{"compound": "ordered SrZnGe0.5Sn0.5", "space_group": "No. 187", "method": "optB88-vdW", "cell volume [Å³]": 162.5, "number of atoms in the cell": 6}